{"formula": "V3W", "sg": "Immm", "xc": "DFT-r2SCAN", "C44 [GPa]": 80.9, "C55 [GPa]": 37.3, "C66 [GPa]": 30.6}
{"formula": "Co6NiPt", "sg": "C2/m", "xc": "DFT-r2SCAN", "C11 [GPa]": 352, "C12 [GPa]": 183, "C13 [GPa]": 126, "C22 [GPa]": 264, "C23 [GPa]": 186, "C33 [GPa]": 313}
{"formula": "AgCu3Ti8", "sg": "P4/mmm", "xc": "DFT-r2SCAN", "C11 [GPa]": 212, "C12 [GPa]": 65.6, "C13 [GPa]": 112, "C33 [GPa]": 168, "C44 [GPa]": 88.4, "C66 [GPa]": 41.9}
{"formula": "PrNi4B", "sg": "P6/mmm", "xc": "DFT-r2SCAN", "C11 [GPa]": 264, "C12 [GPa]": 109, "C13 [GPa]": 104, "C33 [GPa]": 291, "C44 [GPa]": 67.7}